{"compound": "monoclinic ZrO2", "space_group": "P21/c", "method": "PET-OMAD-S (machine-learned potential)", "lowest zone-centre optic mode frequency (negative when imaginary) [1/cm]": 103.5, "mean linear thermal expansivity at 300 K [×10⁻⁶ K⁻¹]": 3.951, "heat-capacity-weighted average of the mode Grüneisen parameters at 300 K": 0.603, "constant-pressure heat capacity at 300 K [J/(mol K)]": 57.18, "S(298.15 K) [J/(mol K)]": 51.36, "experiment": "linear thermal expansion coefficient = 7.56 10⁻⁶/K (monoclinic), heat capacity = 56.1 J/(mol K) (baddeleyite, 298 K), standard entropy = 50.36 J/(mol K) (baddeleyite, 298.15 K)"}